Calculated properties

When orthorhombic W₃Mn [Cmmm] is calculated with r2SCAN+rVV10, the conventional cell volume (8 atoms) is 119.9 Å³.
When tetragonal YPd₇Si₂ [I4/mmm] is calculated with r2SCAN, the unit cell volume is 320.9 Å³, the number of formula units Z is 2 and the volume per atom is 16.04 Å³.
When cubic Np [Im3̄m] is calculated with BEEF-vdW, the cell volume is 35.87 Å³ and the number of atoms in the cell is 2.
We ran r2SCAN on rhombohedral Th₂Sn₃Bi₃ [R3̄m] and found that its unit cell volume (hexagonal axes, 24 atoms) is 686.7 Å³ and its volume per atom is 28.61 Å³.